Computed values

- NaAlTe2 (P-3m1): BEEF-vdW average electron effective mass 0.34 m₀